Calculated properties

| formula | symmetry | method | N(E$_F$) [per eV per atom] |
|---|---|---|---|
| monoclinic In$_2$B | C2 | r2SCAN | 0.26 |